DFT results

When Sb on Te's site in Zn2Te3O8 (space group C2/c) (site 8f at 0.14 0.2 0.05, in the growth that favours it most) is calculated with r2SCAN with HSE06 band edges, the formation energy (charge +1, Fermi level at VBM) is -0.05 eV, the formation energy (charge 0, Fermi level at VBM) is 1.45 eV and the formation energy (charge -1, Fermi level at VBM) is 3.03 eV.
When a Sb dopant on a Sn site in tetragonal MgZnSn2As4 (magnesium zinc tin arsenide) (space group I-4) (2b lattice site, (x, y, z) = (0, 0, 0.5), growth limit where this defect forms most easily) is calculated with r2SCAN+rVV10 with HSE06 band edges, the formation energy (charge +1, Fermi level at VBM) is 0.11 eV and the formation energy (charge 0, Fermi level at VBM) is 1.08 eV.